Calculated properties

Task: estimate the HSE06 result for amorphous Ge34Si19Ga7S40 (remark: a learned potential made the glass).
Answer: calculated gap without tail states 1.86 eV